rhombohedral K₃PuCl₆ (potassium plutonium chloride) (R-3) by r2SCAN+rVV10 -> volume of the conventional unit cell (hexagonal axes) 2038 Å³, number of formula units Z 6
CrSbS (P213) by r2SCAN -> volume of the unit cell (12 atoms) 241.0 Å³
cubic Si₄GeC₃ (P-43m) by LDA -> unit cell volume (8 atoms) 98.12 Å³
tetragonal copper zinc silicon selenide (I-42m) by HSE06 -> unit-cell volume 343.9 Å³, number of atoms in the cell 16
WMoSSe3 (P3m1) by PBE+D3(BJ) -> volume of the conventional unit cell 114.6 Å³, number of formula units Z 1
monoclinic Ag₂CdSnSe₂S₂ (C2) by r2SCAN+rVV10 -> conventional cell volume (Z = 2) 412.2 Å³
hexagonal Zn₄Ga₂O₇ (zinc gallium oxide) (P6₃/mmc) by MACE-MPA-0 (machine-learned potential) -> conventional cell volume 305.1 Å³, number of atoms in the cell 26
rhombohedral CaThN₂ (calcium thorium nitride) (R-3m) by r2SCAN -> volume of the unit cell (hexagonal axes) 202.0 Å³, number of formula units Z 3, volume per atom 16.83 Å³
orthorhombic Al₄InNAs₄ (Imm2) by r2SCAN -> cell volume 418.1 Å³, number of atoms in the cell 20
hexagonal Ti₃ZnC₂ (titanium zinc carbide) (P6₃/mmc) by PBEsol -> conventional cell volume (Z = 2) 147.3 Å³, volume per atom 12.27 Å³
triclinic Na₂Ni(CN)₄·3H₂O (P-1) by r2SCAN -> cell volume 954.4 Å³, number of atoms in the cell 80
TaMo2ReS8 (P3m1) by PBE+D3(BJ) -> unit cell volume 210.4 Å³, number of atoms in the cell 12
rhombohedral Hf₂WGa₃ intermetallic (R-3m) by r2SCAN -> volume of the unit cell (hexagonal axes, Z = 3) 306.3 Å³
orthorhombic IrAsS (Pca2₁) by r2SCAN -> cell volume (Z = 4) 196.2 Å³
tetragonal LaMg₂Zn₂ intermetallic (I4/mmm) by r2SCAN -> volume of the unit cell 229.7 Å³, number of atoms in the cell 10
triclinic AgAu₃In intermetallic (P-1) by PET-OMat-S (machine-learned potential) -> conventional cell volume (Z = 2) 199.9 Å³
monoclinic Sr₃Ni₈B₈ (strontium nickel boride) (C2/m) by r2SCAN -> cell volume (Z = 2) 513.4 Å³
trigonal In₃AlN₄ (indium aluminum nitride) (P3m1) by CHGNet 0.3.0 (machine-learned potential) -> volume of the conventional unit cell 117.4 Å³, number of atoms in the cell 8
Cu3Ga (P63/mmc) by PBE -> volume of the conventional unit cell (Z = 2) 102.4 Å³, volume per atom 12.80 Å³
trigonal tungsten(IV) sulfide (P31m) by r2SCAN+D4 -> conventional cell volume 167.9 Å³, number of formula units Z 3
orthorhombic InGaAlAs₃ (indium gallium aluminum arsenide) (Imm2) by PBEsol -> unit cell volume (12 atoms) 295.0 Å³, volume per atom 24.58 Å³
Sb2TeSe2 (R-3m) by r2SCAN+D4 -> conventional cell volume (hexagonal axes, 15 atoms) 437.4 Å³
rhombohedral CuNbCl₃F₃ (R3) by r2SCAN+D4 -> unit cell volume (hexagonal axes) 521.0 Å³, number of formula units Z 3, volume per atom 21.71 Å³
orthorhombic Y₂Ga₄AlBN₈ (Amm2) by PBEsol -> unit cell volume 366.0 Å³, number of atoms in the cell 32